DFT results

formula, space group, case, theory, result
Sc2AlN3, Immm, at 2.5 GPa, DFT (PBEsol), lowest optical phonon at the zone centre (negative if imaginary) 146.1 cm⁻¹; mean lattice thermal conductivity at 300 K 15.25 W/(m K); mean lattice thermal conductivity at 300 K with a single isotope of each element 15.26 W/(m K)
Ti₂CrH₂, I4/mmm, -, DFT (PBEsol), lowest optical phonon at the zone centre (negative if imaginary) 193.3 cm⁻¹
Li₂AgBiF₆, R3, -, PET-MAD-S 1.6+D3(BJ) (machine-learned potential), lowest optical phonon at the zone centre (negative if imaginary) 72.70 cm⁻¹
Ba₂Sr₂Zn₄Si₃Ge, I4mm, -, r2SCAN meta-GGA, lowest optical phonon at the zone centre (negative if imaginary) 66.60 cm⁻¹
CuHg₂InTe₄, Cm, -, DFT (PBEsol), lowest optical phonon at the zone centre (negative if imaginary) 20.12 cm⁻¹
V₃N, P6₃22, -, MACE-MPA-0 (machine-learned potential), lowest optical phonon at the zone centre (negative if imaginary) 87.29 cm⁻¹
TiNiSi₄, R3̄m, -, r2SCAN meta-GGA, lowest optical phonon at the zone centre (negative if imaginary) 155.3 cm⁻¹
RuRhAl, Cmcm, -, HSE06 hybrid DFT, lowest optical phonon at the zone centre (negative if imaginary) -47.04 cm⁻¹
Mn₇S₃Te₄, Imm2, on the lattice of Zn7S3Te4, DFT (PBEsol), lowest optical phonon at the zone centre (negative if imaginary) 25.30 cm⁻¹
SrPdAuSi₂, I4̄m2, +2.4% uniaxial strain along [110], r2SCAN meta-GGA, lowest optical phonon at the zone centre (negative if imaginary) 47.24 cm⁻¹
Ta₃Pb, P4/mmm, -, GAM, lowest optical phonon at the zone centre (negative if imaginary) 117.8 cm⁻¹
kesterite Cu₂ZnGeTe₄, -, +1% uniaxial strain along [100], DFT (PBEsol), lowest optical phonon at the zone centre (negative if imaginary) 53.07 cm⁻¹
SrO₃, Aea2, +1.5% shear strain between [100] and [010], r2SCAN meta-GGA, lowest optical phonon at the zone centre (negative if imaginary) 63.06 cm⁻¹; mean electronic relative permittivity 2.857; long-wavelength refractive index (mean over directions) 1.690
Hg2V2O7, C2/m, -, DFT (PBEsol), lowest optical phonon at the zone centre (negative if imaginary) 47.88 cm⁻¹; mean electronic relative permittivity 5.740; long-wavelength refractive index (mean over directions) 2.396
alpha-Sr₂VO₄, I4/mmm, +1% biaxial strain in the (001) plane, PET-OMat-S (machine-learned potential), lowest optical phonon at the zone centre (negative if imaginary) 115.7 cm⁻¹
V₂CN, P6̄m2, -, PET-OMat-S (machine-learned potential), lowest optical phonon at the zone centre (negative if imaginary) 276.6 cm⁻¹